## Ga7Ba in No. 12
r2SCAN results
CIE 1976 lightness: 86
CIE a*: 0.00
b*: 1
C* value in CIELAB color space: 1

## Sc6SiS4 in No. 63
r2SCAN results
volumetric mass density: 3.45 g/cc
energy relative to competing phases: 18 meV/atom
E_coh per atom: 5.42 eV/atom
electronic density of states at the Fermi level N(E_F): 0.55 per eV per atom

## Pt3PrB in No. 99
HSE06 results
S (undoped, τ ∝ 1/DOS, 300 K): 2 μV K⁻¹
S (undoped, τ ∝ 1/DOS, 600 K): 4 μV K⁻¹
S (undoped, τ ∝ 1/DOS, 900 K): 7 μV K⁻¹

## Mn2CoAl in F-43m, +0.75% biaxial strain in the (110) plane
PBEsol results
remark: doubtful
average volume per atom: 11 A^3/atom

## ThSiS in No. 139, conduction electrons
r²SCAN with spin–orbit coupling results
remark: The undoped crystal's own electrons and holes change the coefficient by 10 μV/K or more up to 10²¹ per cm³ at 300 K, up to 10²¹ at 600 K and up to 10²¹ at 900 K, and the second set's often at heavier doping and lower temperature too. Those values, of which some even have their sign reversed, hang on the overlap, and on giving electrons and holes the same relaxation time. r2SCAN can close a real gap. HSE06 gives these bands no gap
maximum PF/τ at 300 K: 44 ×10¹⁰ W/(m K² s)

## UB2O6, free-standing 2D crystal
LDA+U results
E_vac − E_CBM: 4.3 eV

## Ta2Sr6O11 in No. 1
r2SCAN results
Pugh's ductility index (B/G): 1.99
longitudinal wave speed c_L: 5.27 km s⁻¹
S-wave velocity V_S: 2.89 km s⁻¹
mean acoustic wave velocity: 3.22 km s⁻¹
T_Debye: 385 K
minimum lattice thermal conductivity κ_min: 0.99 W/(m·K)

## Cd4Te3S in No. 31
r²SCAN and r²SCAN+rVV10 results
maximum polar LO phonon wavenumber: 279 cm^-1